Computed values

BeCdSeTe in #25, +1.5% strain applied along the [001] axis
functional: PBEsol on HSE06 bands+SOC
electron mobility at 300 K (mean over directions): 481.8 cm²/(V s)
electron mobility at 300 K (along the stress): 491.6 cm²/(V s)
electron mobility at 300 K (across the stress, on average): 477.0 cm²/(V s)
hole mobility at 300 K (mean over directions): 121.0 cm²/(V s)
hole mobility at 300 K (along the stress): 83.17 cm²/(V s)
hole mobility at 300 K (across the stress, on average): 139.9 cm²/(V s)